CaAg2SiTe4 [No. 121] by r2SCAN+SOC → σaa/τ at zero doping and T = 900 K 0.00087 ×10¹⁸ per Ω m s, ratio of c-axis electrical conductivity to relaxation time at 900 K without doping 0.00087 ×10¹⁸ per Ω m s
Pt5InP [No. 123] by HSE06+SOC → σaa/τ at zero doping and T = 300 K 190 ×10¹⁸ per Ω m s, σaa/τ at zero doping and T = 600 K 190 ×10¹⁸ per Ω m s, σaa/τ at zero doping and T = 900 K 200 ×10¹⁸ per Ω m s, ratio of c-axis electrical conductivity to relaxation time at room temperature without doping 310 ×10¹⁸ per Ω m s, ratio of c-axis electrical conductivity to relaxation time at 600 K without doping 310 ×10¹⁸ per Ω m s, ratio of c-axis electrical conductivity to relaxation time at 900 K without doping 320 ×10¹⁸ per Ω m s
ordered Sc2Se0.5S2.5 [No. 12] by HSE06+SOC → intrinsic electrical conductivity in the most conductive direction divided by the relaxation time at 600 K 0.0010 ×10¹⁸ per Ω m s, intrinsic electrical conductivity in the most conductive direction divided by the relaxation time at 900 K 0.041 ×10¹⁸ per Ω m s, second-highest principal conductivity over scattering time at 600 K without doping 0.00098 ×10¹⁸ per Ω m s, second-highest principal conductivity over scattering time at 900 K without doping 0.039 ×10¹⁸ per Ω m s, undoped σ/τ along the least conducting axis at 600 K 0.00020 ×10¹⁸ per Ω m s, undoped σ/τ along the least conducting axis at 900 K 0.0071 ×10¹⁸ per Ω m s
AgNbS3 [No. 63] by r2SCAN+SOC (remark: The undoped crystal's own electrons and holes change the coefficient by 10 μV/K or more up to 10¹⁹ per cm³ at 300 K, up to 10²⁰ at 600 K and up to 10²⁰ at 900 K, and the second set's often at heavier doping and lower temperature too. Those values hang on the overlap, and on giving electrons and holes the same relaxation time. r2SCAN can close a real gap. HSE06 gives these bands a gap of 0.29 eV) → σaa/τ at zero doping and T = 300 K 1.7 ×10¹⁸ per Ω m s, σaa/τ at zero doping and T = 600 K 2.8 ×10¹⁸ per Ω m s, σaa/τ at zero doping and T = 900 K 4.4 ×10¹⁸ per Ω m s, undoped electrical conductivity over relaxation time along the b axis at room temperature 1.8 ×10¹⁸ per Ω m s, undoped electrical conductivity over relaxation time along the b axis at 600 K 3.2 ×10¹⁸ per Ω m s, undoped electrical conductivity over relaxation time along the b axis at 900 K 5.0 ×10¹⁸ per Ω m s
ordered Mg0.25Cd0.75O [No. 215] by r2SCAN+SOC (remark: The undoped crystal's own electrons and holes change the coefficient by 10 μV/K or more up to 10¹⁸ per cm³ at 600 K and up to 10¹⁹ at 900 K, and the second set's often at heavier doping and lower temperature too. Those values, of which some even have their sign reversed, hang on the gap, and on giving electrons and holes the same relaxation time. r2SCAN usually makes a gap too narrow. HSE06 gives these bands a gap of 1.83 eV) → intrinsic electrical conductivity divided by the relaxation time at 600 K 0.0043 ×10¹⁸ per Ω m s, intrinsic electrical conductivity divided by the relaxation time at 900 K 0.11 ×10¹⁸ per Ω m s
monoclinic GaTe by HSE06+SOC → intrinsic electrical conductivity in the most conductive direction divided by the relaxation time at 900 K 0.00052 ×10¹⁸ per Ω m s, second-highest principal conductivity over scattering time at 900 K without doping 0.00047 ×10¹⁸ per Ω m s, undoped σ/τ along the least conducting axis at 900 K 0.00018 ×10¹⁸ per Ω m s
ordered GeTe0.875Se0.125 [No. 160] by r2SCAN+SOC (remark: The undoped crystal's own electrons and holes change the coefficient by 10 μV/K or more up to 10¹⁸ per cm³ at 600 K and up to 10¹⁹ at 900 K, and the second set's often at heavier doping and lower temperature too. Those values hang on the gap, and on giving electrons and holes the same relaxation time. r2SCAN usually makes a gap too narrow. HSE06 gives these bands a gap of 0.52 eV) → σaa/τ at zero doping and T = 300 K 0.0016 ×10¹⁸ per Ω m s, σaa/τ at zero doping and T = 600 K 0.18 ×10¹⁸ per Ω m s, σaa/τ at zero doping and T = 900 K 1.3 ×10¹⁸ per Ω m s, ratio of c-axis electrical conductivity to relaxation time at room temperature without doping 0.0032 ×10¹⁸ per Ω m s, ratio of c-axis electrical conductivity to relaxation time at 600 K without doping 0.24 ×10¹⁸ per Ω m s, ratio of c-axis electrical conductivity to relaxation time at 900 K without doping 1.3 ×10¹⁸ per Ω m s
Ca2N2F [No. 15] by HSE06+SOC → intrinsic electrical conductivity in the most conductive direction divided by the relaxation time at room temperature 350 ×10¹⁸ per Ω m s, intrinsic electrical conductivity in the most conductive direction divided by the relaxation time at 600 K 350 ×10¹⁸ per Ω m s, intrinsic electrical conductivity in the most conductive direction divided by the relaxation time at 900 K 350 ×10¹⁸ per Ω m s, second-highest principal conductivity over scattering time at room temperature without doping 190 ×10¹⁸ per Ω m s, second-highest principal conductivity over scattering time at 600 K without doping 190 ×10¹⁸ per Ω m s, second-highest principal conductivity over scattering time at 900 K without doping 190 ×10¹⁸ per Ω m s
HgBeTe2 [I-42d] by r2SCAN+SOC → intrinsic electrical conductivity divided by the relaxation time at 600 K 5.8e-05 ×10¹⁸ per Ω m s, intrinsic electrical conductivity divided by the relaxation time at 900 K 0.0058 ×10¹⁸ per Ω m s
ordered ZnTe0.5Se0.5 [No. 115] by HSE06+SOC → intrinsic electrical conductivity divided by the relaxation time at 900 K 6.5e-05 ×10¹⁸ per Ω m s
Bi2Sn3Se6 [No. 166] by HSE06+SOC → σaa/τ at zero doping and T = 300 K 0.44 ×10¹⁸ per Ω m s, σaa/τ at zero doping and T = 600 K 2.5 ×10¹⁸ per Ω m s, σaa/τ at zero doping and T = 900 K 5.8 ×10¹⁸ per Ω m s
NbO2 [No. 12] by r2SCAN+SOC (remark: The undoped crystal's own electrons and holes change the coefficient by 10 μV/K or more up to 10²¹ per cm³ at 300 K, up to 10²¹ at 600 K and up to 10²¹ at 900 K, and the second set's often at heavier doping and lower temperature too. Those values, of which some even have their sign reversed, hang on the overlap, and on giving electrons and holes the same relaxation time. r2SCAN can close a real gap. HSE06 gives these bands a gap of 0.33 eV) → intrinsic electrical conductivity in the most conductive direction divided by the relaxation time at room temperature 6.4 ×10¹⁸ per Ω m s, intrinsic electrical conductivity in the most conductive direction divided by the relaxation time at 600 K 14 ×10¹⁸ per Ω m s, intrinsic electrical conductivity in the most conductive direction divided by the relaxation time at 900 K 22 ×10¹⁸ per Ω m s, second-highest principal conductivity over scattering time at room temperature without doping 5.2 ×10¹⁸ per Ω m s, second-highest principal conductivity over scattering time at 600 K without doping 9.5 ×10¹⁸ per Ω m s, second-highest principal conductivity over scattering time at 900 K without doping 13 ×10¹⁸ per Ω m s
TlHoSe2 [R-3m] by r2SCAN+SOC → σaa/τ at zero doping and T = 900 K 0.0018 ×10¹⁸ per Ω m s, ratio of c-axis electrical conductivity to relaxation time at 900 K without doping 0.0036 ×10¹⁸ per Ω m s
GeAs2Te4 [No. 166] by r2SCAN+SOC (remark: The undoped crystal's own electrons and holes change the coefficient by 10 μV/K or more up to 10¹⁸ per cm³ at 300 K, up to 10¹⁹ at 600 K and up to 10²⁰ at 900 K, and the second set's often at heavier doping and lower temperature too. Those values, of which some even have their sign reversed, hang on the gap, and on giving electrons and holes the same relaxation time. r2SCAN usually makes a gap too narrow. HSE06 gives these bands a gap of 0.31 eV) → σaa/τ at zero doping and T = 300 K 0.37 ×10¹⁸ per Ω m s, σaa/τ at zero doping and T = 600 K 3.8 ×10¹⁸ per Ω m s, σaa/τ at zero doping and T = 900 K 12 ×10¹⁸ per Ω m s, ratio of c-axis electrical conductivity to relaxation time at room temperature without doping 0.21 ×10¹⁸ per Ω m s, ratio of c-axis electrical conductivity to relaxation time at 600 K without doping 2.2 ×10¹⁸ per Ω m s, ratio of c-axis electrical conductivity to relaxation time at 900 K without doping 6.6 ×10¹⁸ per Ω m s
GeAsSe [No. 12] by r2SCAN+SOC (remark: The undoped crystal's own electrons and holes change the coefficient by 10 μV/K or more up to 10¹⁸ per cm³ at 600 K and up to 10¹⁹ at 900 K, and the second set's often at heavier doping and lower temperature too. Those values, of which some even have their sign reversed, hang on the gap, and on giving electrons and holes the same relaxation time. r2SCAN usually makes a gap too narrow. HSE06 gives these bands a gap of 1.06 eV) → intrinsic electrical conductivity in the most conductive direction divided by the relaxation time at 600 K 0.047 ×10¹⁸ per Ω m s, intrinsic electrical conductivity in the most conductive direction divided by the relaxation time at 900 K 0.72 ×10¹⁸ per Ω m s, second-highest principal conductivity over scattering time at 600 K without doping 0.018 ×10¹⁸ per Ω m s, second-highest principal conductivity over scattering time at 900 K without doping 0.28 ×10¹⁸ per Ω m s, undoped σ/τ along the least conducting axis at 600 K 0.0062 ×10¹⁸ per Ω m s, undoped σ/τ along the least conducting axis at 900 K 0.087 ×10¹⁸ per Ω m s
Ta3SBr7 [Cm] by HSE06+SOC → intrinsic electrical conductivity divided by the relaxation time at 900 K 0.00051 ×10¹⁸ per Ω m s
Na2Cu4S3 [No. 12] by r2SCAN+SOC (remark: The undoped crystal's own electrons and holes change the coefficient by 10 μV/K or more up to 10¹⁹ per cm³ at 300 K, up to 10²⁰ at 600 K and up to 10²⁰ at 900 K, and the second set's often at heavier doping and lower temperature too. Those values hang on the gap, and on giving electrons and holes the same relaxation time. r2SCAN usually makes a gap too narrow. HSE06 gives these bands a gap of 0.78 eV) → intrinsic electrical conductivity in the most conductive direction divided by the relaxation time at room temperature 0.24 ×10¹⁸ per Ω m s, intrinsic electrical conductivity in the most conductive direction divided by the relaxation time at 600 K 2.1 ×10¹⁸ per Ω m s, intrinsic electrical conductivity in the most conductive direction divided by the relaxation time at 900 K 5.8 ×10¹⁸ per Ω m s, second-highest principal conductivity over scattering time at room temperature without doping 0.12 ×10¹⁸ per Ω m s, second-highest principal conductivity over scattering time at 600 K without doping 1.1 ×10¹⁸ per Ω m s, second-highest principal conductivity over scattering time at 900 K without doping 3.0 ×10¹⁸ per Ω m s
NbRuP [No. 62] by r2SCAN+SOC (remark: The undoped crystal's own electrons and holes change the coefficient by 10 μV/K or more up to 10²¹ per cm³ at 300 K, up to 10²¹ at 600 K and up to 10²¹ at 900 K, and the second set's often at heavier doping and lower temperature too. Those values, of which some even have their sign reversed, hang on the overlap, and on giving electrons and holes the same relaxation time. r2SCAN can close a real gap. HSE06 gives these bands no gap) → ratio of c-axis electrical conductivity to relaxation time at room temperature without doping 45 ×10¹⁸ per Ω m s, ratio of c-axis electrical conductivity to relaxation time at 600 K without doping 48 ×10¹⁸ per Ω m s, ratio of c-axis electrical conductivity to relaxation time at 900 K without doping 53 ×10¹⁸ per Ω m s
Bi2In2Se5 [No. 164] by r2SCAN+SOC (remark: The undoped crystal's own electrons and holes change the coefficient by 10 μV/K or more up to 10²⁰ per cm³ at 300 K, up to 10²¹ at 600 K and up to 10²¹ at 900 K, and the second set's often at heavier doping and lower temperature too. Those values, of which some even have their sign reversed, hang on the overlap, and on giving electrons and holes the same relaxation time. r2SCAN can close a real gap. HSE06 gives these bands no gap) → intrinsic electrical conductivity divided by the relaxation time at room temperature 50 ×10¹⁸ per Ω m s, intrinsic electrical conductivity divided by the relaxation time at 600 K 56 ×10¹⁸ per Ω m s, intrinsic electrical conductivity divided by the relaxation time at 900 K 63 ×10¹⁸ per Ω m s
Ba2HfSe4 [No. 139] by r2SCAN+SOC (remark: The undoped crystal's own electrons and holes change the coefficient by 10 μV/K or more up to 10¹⁸ per cm³ at 600 K and up to 10¹⁹ at 900 K, and the second set's often at heavier doping and lower temperature too. Those values, of which some even have their sign reversed, hang on the gap, and on giving electrons and holes the same relaxation time. r2SCAN usually makes a gap too narrow. HSE06 gives these bands a gap of 1.12 eV) → intrinsic electrical conductivity divided by the relaxation time at 600 K 0.0066 ×10¹⁸ per Ω m s, intrinsic electrical conductivity divided by the relaxation time at 900 K 0.15 ×10¹⁸ per Ω m s
HgGa2Se2 [No. 166] by r2SCAN+SOC → σaa/τ at zero doping and T = 900 K 0.0012 ×10¹⁸ per Ω m s, ratio of c-axis electrical conductivity to relaxation time at 900 K without doping 0.0030 ×10¹⁸ per Ω m s
Ag3BiS3 [No. 161] by HSE06+SOC → σaa/τ at zero doping and T = 900 K 0.0026 ×10¹⁸ per Ω m s, ratio of c-axis electrical conductivity to relaxation time at 900 K without doping 0.0021 ×10¹⁸ per Ω m s
Sr3BiAs [Pmmn] by HSE06+SOC → intrinsic electrical conductivity divided by the relaxation time at 600 K 0.00056 ×10¹⁸ per Ω m s, intrinsic electrical conductivity divided by the relaxation time at 900 K 0.020 ×10¹⁸ per Ω m s
Rh2Se3 [No. 60] by r2SCAN+SOC (remark: The undoped crystal's own electrons and holes change the coefficient by 10 μV/K or more up to 10²⁰ per cm³ at 300 K, up to 10²⁰ at 600 K and up to 10²¹ at 900 K, and the second set's often at heavier doping and lower temperature too. Those values, of which some even have their sign reversed, hang on the overlap, and on giving electrons and holes the same relaxation time. r2SCAN can close a real gap. HSE06 gives these bands a gap of 0.20 eV) → intrinsic electrical conductivity divided by the relaxation time at room temperature 7.7 ×10¹⁸ per Ω m s, intrinsic electrical conductivity divided by the relaxation time at 600 K 10 ×10¹⁸ per Ω m s, intrinsic electrical conductivity divided by the relaxation time at 900 K 15 ×10¹⁸ per Ω m s